KSrGeNbO<sub>6</sub> (F-43m) by the RPA on the bulk modulus (on r²SCAN's orbitals) => bulk modulus by the RPA 196 GPa
Au2ZrAl (Fm-3m) by the RPA on the bulk modulus (on r²SCAN's orbitals) => bulk modulus by the RPA 149.6 GPa
ordered YSe<sub>0.5</sub>S<sub>0.5</sub> (R3m) by the RPA on the bulk modulus (on r²SCAN's orbitals) => bulk modulus by the RPA 96.5 GPa